crystal	space group	theory	interband onset energy (interband ε₂ = 1, best-conducting or average polarisation) [eV]	Epl of the lowest plasmon mode (best-conducting or average polarization) [eV]
NaSn2N2	R-3m	r2SCAN+rVV10, for the best-conducting or the mean polarisation	1.94	1.28